cubic Cu6AlGaPtO8 (space group F-43m) was studied in MACE-MPA-0 (machine-learned potential), where its volume of the conventional unit cell equals 870.8 Å³, its number of atoms in the cell equals 68 and its volume per atom equals 12.81 Å³. Within PBEsol, tetragonal PrOF (space group P4/nmm) is found to have a cell volume of 77.01 Å³, a number of atoms in the cell of 6 and a volume per atom of 12.83 Å³. orthorhombic Ti3Ru (space group Cmcm) was studied in mBEEF, where its unit cell volume (Z = 4) equals 247.2 Å³ and its volume per atom equals 15.45 Å³. monoclinic strontium tellurate (space group P2/c) was studied in BEEF-vdW, where its conventional cell volume (Z = 2) equals 183.9 Å³. Within PBEsol, Hf2VC2N (space group Imm2) is found to have a unit-cell volume of 131.4 Å³ and a number of atoms in the cell of 12. Within r²SCAN+rVV10, cubic yttrium zirconate (space group Fd-3m) is found to have a conventional cell volume of 1146 Å³ and a number of formula units Z of 8. sanmartinite (zinc tungstate) was studied in rVV10, where its cell volume V equals 137.0 Å³, its number of atoms in the cell equals 12 and its volume per atom equals 11.42 Å³. Within r2SCAN, copper is found to have a unit-cell volume (4 atoms) of 45.75 Å³. Within r2SCAN, cubic cesium hexafluorosilicate (space group Fm-3m) is found to have a cell volume V of 702.7 Å³ and a number of atoms in the cell of 36. Within r2SCAN, orthorhombic GaAlAsSb (space group Pmc21) is found to have a cell volume V of 207.1 Å³, a number of formula units Z of 2 and a volume per atom of 25.89 Å³. rhombohedral Zr2BN (space group R-3m) was studied in r2SCAN, where its unit-cell volume (hexagonal axes, Z = 3) equals 159.8 Å³ and its volume per atom equals 13.32 Å³. Within PBE, B20 RuGe is found to have a unit-cell volume of 117.0 Å³ and a number of formula units Z of 4.